With DFT-r2SCAN, we obtain for MgMn4Ir2Pt5 (P4/mmm) a unit cell volume of 174.8 Å³ and a number of formula units Z of 1.

Calculations on In4GaSb3As2 (Cm) with SevenNet-0 (machine-learned potential) yield a unit cell volume of 646.4 Å³, a number of formula units Z of 2 and a volume per atom of 32.32 Å³.

Calculations on WMo2 (#2) with EAM (force field) yield a unit cell volume of 94.69 Å³, a number of atoms in the cell of 6 and a volume per atom of 15.78 Å³.

Calculations on Ba2Au7Al (#115) with DFT-r2SCAN yield a unit cell volume of 241.6 Å³ and a number of atoms in the cell of 10.

Calculations on MnCoNi2 (#47) with SevenNet-0 (machine-learned potential) (remark: not the ground state) yield a unit cell volume (4 atoms) of 44.47 Å³.

Calculations on La3Ir4P4 (#71) with DFT-r2SCAN yield a unit cell volume of 411.8 Å³ and a number of atoms in the cell of 22.

With PET-MAD-S 1.6 (machine-learned potential), we obtain for YBiMo2N6 (#15) a unit cell volume of 619.3 Å³ and a number of atoms in the cell of 40.

Calculations on VCoNiSi3 (R3m) with PET-OMat-S (machine-learned potential) yield a unit cell volume (hexagonal axes) of 475.2 Å³, a number of formula units Z of 6 and a volume per atom of 13.20 Å³.

Calculations on YSeH (#187) with DFT-r2SCAN yield a unit cell volume (Z = 1) of 50.00 Å³.

With DFT (LDA), we obtain for NbMoRuC (#187) a unit cell volume (8 atoms) of 103.3 Å³ and a volume per atom of 12.91 Å³.

With DFT-HSE06, we obtain for LaNi4Si (Cmmm) a unit cell volume (Z = 2) of 169.5 Å³ and a volume per atom of 14.12 Å³.

Calculations on InBNP (#160) with PET-OMAD-S (machine-learned potential) yield a unit cell volume (hexagonal axes) of 164.8 Å³ and a number of atoms in the cell of 12.

Calculations on NaLiS (P4/nmm) with DFT-HSE06 yield a unit cell volume (Z = 2) of 104.6 Å³.

With DFT-r2SCAN, we obtain for Pt3NiAl4 (#123) a unit cell volume (Z = 1) of 110.2 Å³.

Calculations on Cr2SnTe5 (P3) with r²SCAN+rVV10 yield a unit cell volume (72 atoms) of 1990 Å³.

With DFT-PBEsol, we obtain for PbScAlSnO6 (#146) a unit cell volume (hexagonal axes) of 358.3 Å³ and a number of atoms in the cell of 30.